Q: What does PET-OMAD-S (machine-learned potential) give for CdMgSeTe [I212121] (remark: without LO-TO splitting)?
A: The top zone-centre optical mode is 265 cm-1.

Task: estimate the DFT (r2SCAN) result for wurtz-stannite FeCu2SiS4 (remark: without LO-TO splitting).
Answer: top zone-centre optical mode 506 cm-1

Q: What does DFT (PBEsol) give for RbBa2TaO5 [Immm] (-1.6% biaxial strain in the (010) plane) (remark: without LO-TO splitting)?
A: The top zone-centre optical mode is 681 cm-1.

Task: estimate the PET-OMat-S (machine-learned potential) result for Hf5In [P4/mmm] (remark: without LO-TO splitting).
Answer: top zone-centre optical mode 129 cm-1